orthorhombic Na2PuCuSb2 (No. 26) by r²SCAN+rVV10 -> minimum copper–antimony bond distance d_min 2.68 angstrom, minimum sodium–antimony bond distance d_min 3.03 angstrom, minimum plutonium–copper bond distance d_min 3.08 angstrom
tetragonal BaPtSi3 (No. 107), -3% isotropic strain within the (001) plane by r2SCAN -> ε_⊥ (normal to the (001) plane) 2.270 %